Formula, Space group, Case, Theory, Result
CdCl2-type nickel(II) chloride, #166, "vacancy-mediated nickel self-diffusion, ion charge: 2, path: the easiest", HSE06 on a learned potential's paths, barrier height for migration 0.97 eV
zinc-blende ZnSe, #216, "In_i diffusion, triply positive", DFT-r2SCAN, 3D migration barrier 1.70 eV